First-principles data

* ZnBa3Ge2 (P2_1/c): r2SCAN+rVV10 unit cell volume (24 atoms) 896.2 Å³
* ZnMg4O5 (R-3m): PBEsol unit cell volume (hexagonal axes) 282.4 Å³, number of atoms in the cell 30, volume per atom 9.415 Å³
* Li2Cr3NbO8 (R-3m): PBE (remark: not the ground state) unit cell volume (hexagonal axes) 450.7 Å³, number of formula units Z 3
* SnNiSc (Pnma): PBE unit cell volume 220.0 Å³, number of formula units Z 4
* pyrite-type rhodium diselenide: PBEsol unit cell volume 215.0 Å³, number of atoms in the cell 12
* δ-Ni3Nb: r²SCAN unit cell volume 96.30 Å³, number of atoms in the cell 8, volume per atom 12.04 Å³
* B12P6As3Bi2Sb (Pm): r²SCAN unit cell volume 333.3 Å³, number of formula units Z 1, volume per atom 13.89 Å³
* CdFe4Ta (F-43m): SOGGA11 unit cell volume 333.4 Å³, number of atoms in the cell 24
* Ru2Nb2V3Ta (Fmmm): r²SCAN unit cell volume (Z = 4) 479.1 Å³
* L12 Ga3Sc: PBEsol unit cell volume 66.50 Å³, number of atoms in the cell 4, volume per atom 16.62 Å³
* ZnPtHfMg (F-43m): BEEF-vdW unit cell volume (16 atoms) 278.7 Å³, volume per atom 17.42 Å³
* trinickel tellurate (R3): AM05 unit cell volume (hexagonal axes, Z = 3) 306.3 Å³
* BaSeF (Cmce): HSEsol unit cell volume 592.1 Å³, number of atoms in the cell 24
* NaV4O10 (P21/c): r2SCAN+U unit cell volume (60 atoms) 762.0 Å³, volume per atom 12.70 Å³
* caesium lead triiodide (I4/mcm): PET-MAD-S 1.6 (machine-learned potential) unit cell volume 984.4 Å³, number of formula units Z 4, volume per atom 49.22 Å³
* In5P3AsSb (Cm): r²SCAN unit cell volume 559.7 Å³, number of atoms in the cell 20
* InAu2Ni (P4/mmm): HSE06 unit cell volume 66.41 Å³, number of formula units Z 1, volume per atom 16.60 Å³
* Mn2NiSi (P4/mmm): PET-OMat-S (machine-learned potential) unit cell volume (4 atoms) 46.07 Å³
* NiAs-type PbPt: PBEsol unit cell volume (Z = 2) 87.49 Å³, volume per atom 21.87 Å³
* Ti3HfSiC2 (Cmcm): MACE-MPA-0 (machine-learned potential) unit cell volume (28 atoms) 374.3 Å³, volume per atom 13.37 Å³
* CoNi4Ir (P-1): r²SCAN unit cell volume 136.1 Å³, number of atoms in the cell 12, volume per atom 11.34 Å³
* VHfO3 (R-3): r2SCAN+U unit cell volume (hexagonal axes, Z = 6) 355.5 Å³
* stannic sulfide (R-3m): r2SCAN+rVV10 unit cell volume (hexagonal axes, Z = 9) 623.4 Å³
* YCaS2 (P4/mmm): PET-MAD-S 1.6 (machine-learned potential) unit cell volume (4 atoms) 87.83 Å³
* MoSTe (P-3m1): PBE+D3(BJ) unit cell volume (6 atoms) 123.4 Å³, volume per atom 20.57 Å³
* Fe4AsP3Se4 (P1): MACE-MPA-0 (machine-learned potential) unit cell volume (12 atoms) 176.9 Å³, volume per atom 14.74 Å³
* rock salt yttrium monoarsenide: HSE06 unit cell volume 196.6 Å³, number of formula units Z 4
* Pt2FeW (P4/mmm): r²SCAN unit cell volume 58.16 Å³, number of formula units Z 1
* TiNiBaO4 (Pmc2_1): r2SCAN+U unit cell volume 347.5 Å³, number of atoms in the cell 28
* YLaGe2 (Amm2): SevenNet-l3i5 (machine-learned potential) unit cell volume (8 atoms) 201.8 Å³
* TiZrSi4 (C2/m): SG4 unit cell volume (12 atoms) 179.6 Å³, volume per atom 14.97 Å³
* AlY2Si2 (Immm): PBEsol unit cell volume 198.5 Å³, number of formula units Z 2